formula & symmetry & case & theory & remark & result & observed \\
\hline
MgSc$_{3}$Mn$_{2}$ & P4/mmm & - & PET-OMat-S (machine-learned potential) & - & bulk modulus 48 GPa & - \\
HfZrNiAs & P2$_{1}$/m & - & r2SCAN meta-GGA & - & elastic constant (C44) 116 GPa; elastic constant (C55) 81.1 GPa; elastic constant (C66) 101 GPa; elastic constant (C15) -9.5 GPa; elastic constant (C25) 3.4 GPa; elastic constant (C35) -12.5 GPa & - \\
monoclinic HfO$_{2}$ & P2$_{1}$/c & interstitial nitrogen atom next to a substitutional sulfur impurity at the oxygen site (N$_{\mathrm{i}}$–S$_{\mathrm{O}}$) & r2SCAN meta-GGA & S_O–N_i(+1) can rearrange into a lower defect; S_O–N_i(0) can rearrange into a lower defect; S_O–N_i can rearrange into a lower defect; a level of S_O–N_i may be missing & metastable transition level above valence band (+1/0) 2.53 eV & - \\
DyCuSn & P6$_{3}$/mmc & - & r2SCAN meta-GGA & - & permittivity at 633 nm (ε1) -5.6; permittivity at 633 nm (ε2) 15 & - \\
Y6BiAs2Te3 & C2/m & - & r²SCAN+rVV10 & - & elastic constant (C46) -9.9 GPa & - \\
LaAu$_{3}$Al$_{7}$ & R$\bar{3}$c & - & r2SCAN meta-GGA & - & states at Fermi level with spin-orbit coupling 0.18 per eV per atom & - \\
In$_{3}$Al$_{2}$PSb$_{4}$ & C2 & - & DFT (PBEsol) & - & median energy of the optical transitions 3.048 eV; hole mass (harmonic mean over directions) 0.079 m_e & - \\
Sr$_{10}$Bi$_{4}$O$_{3}$ & I4/mmm & - & r²SCAN+rVV10 & - & plasma frequency 2.21 eV; rms Fermi velocity 3.86 ×10⁵ m/s; resistivity times mean free path 40.7 ×10⁻¹⁶ Ω m²; lowest plasma frequency 0.94 eV; highest plasma frequency 2.63 eV; resistivity times mean free path along best axis 29.1 ×10⁻¹⁶ Ω m² & - \\
Th$_{4}$AuAs$_{3}$ (0001) & R$\bar{3}$m & - & r²SCAN+rVV10 & - & surface energy 1.61 J/m² & - \\
ThSi$_{2}$ (20$\bar{2}$1) & P6/mmm & - & r²SCAN+rVV10 & - & surface energy 1.24 J/m² & - \\
HfH$_{2}$Te & R3m & - & r2SCAN meta-GGA & - & hole mass (in the ab plane) 0.22 m_e; hole mass (along c) 0.74 m_e & - \\
CaRuIrSi$_{2}$ & I$\bar{4}$m2 & - & r2SCAN meta-GGA & - & field gradient Vzz (Ca) -2.96 ×10²¹ V/m²; field gradient's asymmetry (Ca) 0.00; quadrupole coupling size (Ca) 2.92 MHz; highest NQR line (Ca) 0.625 MHz; field gradient's asymmetry (Ru) 0.00 & - \\
C2H12GaN2O11P3 & Cc & - & r²SCAN+rVV10 & - & elastic constant (C46) -1.4 GPa & - \\
WO$_{2}$IBr & Cc & - & r²SCAN+rVV10 shifted to the HSE06 gap & - & refractive index at long wavelengths 2.97; electronic permittivity 8.80; refractive index at 589 nm 3.25; birefringence at long wavelengths 0.857; birefringence at 589 nm 0.795; onset of direct absorption at 1 per μm 1.43 eV & - \\
PbLu$_{5}$Y$_{6}$O$_{18}$ & Pm & - & r2SCAN meta-GGA & - & bulk modulus 139 GPa & - \\
sillenite-type Bi$_{12}$SiO$_{20}$ & - & - & HSE06 hybrid DFT & - & computed band gap 3.91 eV & band gap = 3.25 eV (sillenite, single crystal) \\